TiO₂ (#152)
functional: LDA+U
cell volume: 144.5 Å³
number of atoms in the cell: 9

CoLiN (#62)
functional: DFT (r2SCAN)
conventional cell volume: 120.8 Å³
number of formula units Z: 4

Sn₂C₉Si₅ (#160)
functional: DFT (PBEsol)
volume of the unit cell (hexagonal axes, 48 atoms): 543.9 Å³

Ga₂In₂BAs₅ (#160)
functional: DFT (PBEsol)
unit cell volume (hexagonal axes, Z = 3): 689.5 Å³
volume per atom: 22.98 Å³

NaBe13 (Fm-3c)
functional: DFT (r2SCAN)
volume of the unit cell (112 atoms): 1066 Å³

Al₂GaTe₃ (#12)
functional: PBEsol+D3(BJ)
volume of the conventional unit cell: 680.1 Å³
number of formula units Z: 4
volume per atom: 28.34 Å³

CuLi₇ (#12)
functional: DFT (r2SCAN)
unit-cell volume (16 atoms): 291.6 Å³
volume per atom: 18.22 Å³

ZnHgSSe (#25)
functional: Stillinger-Weber (force field)
unit cell volume: 95.71 Å³
number of formula units Z: 1
volume per atom: 23.93 Å³

TlCsO₂ (#12)
functional: DFT (r2SCAN)
unit cell volume (16 atoms): 402.1 Å³
volume per atom: 25.13 Å³

TaLuEu₂O₆ (#225)
functional: PBE+U
unit cell volume: 573.2 Å³
number of atoms in the cell: 40

CoHf₄N₂ (#63)
functional: DFT (r2SCAN)
unit cell volume: 402.9 Å³
number of atoms in the cell: 28
volume per atom: 14.39 Å³

AlCaSiN₃ (#9)
functional: hybrid DFT (HSE06)
unit cell volume: 279.8 Å³
number of formula units Z: 4

CF₄ (#217)
functional: rev-vdW-DF2
unit cell volume (Z = 2): 149.3 Å³

KMgAsO4 (I-4)
functional: SevenNet-0 (machine-learned potential)
unit-cell volume (Z = 2): 256.6 Å³

Cu₄MnC₂S₂ (#1)
functional: r2SCAN+rVV10
unit cell volume (54 atoms): 774.4 Å³
volume per atom: 14.34 Å³

Ga₃Ge (#225)
functional: hybrid DFT (HSE06)
unit cell volume (16 atoms): 298.4 Å³